Simulation summary

Formula  Symmetry  Case  Method  Remark  r2SCAN dissociative adsorption energy of H2 (adjacent fragments) [eV]
GaAl4Cr2V5O18  P-1  (001) surface  r2SCAN  on (001), next to Ga and O  -0.57